{"formula": "PdNiP", "sg": "P-62m, no. 189", "case": "using the FeNiP cell parameters", "xc": "optB88-vdW", "electronic density of states near the Fermi level (within about 0.2 eV) [states/eV per atom]": 0.518}
{"formula": "La2IrPdAg", "sg": "P4/nmm, no. 129", "xc": "r2SCAN meta-GGA", "DOS(EF) [per eV per atom]": 0.33}
{"formula": "CaVRh2", "sg": "P4/mmm, no. 123", "xc": "r2SCAN meta-GGA", "absorption cross section per unit volume of a small sphere in water from 400 to 700 nm [μm²/μm³]": 11, "absorption cross section per unit volume of a small sphere in water from 700 to 1350 nm [μm²/μm³]": 4.0}
{"formula": "Ba2TiSnO6", "sg": "Fm-3m", "case": "electrons", "xc": "r2SCAN + SOC", "S at carrier concentration 1e+18 cm⁻³ and T = 300 K [μV/K]": -788, "S at carrier concentration 1e+19 cm⁻³ and T = 300 K [μV/K]": -589, "S at carrier concentration 1e+20 cm⁻³ and T = 300 K [μV/K]": -392, "S at carrier concentration 1e+21 cm⁻³ and T = 300 K [μV/K]": -201}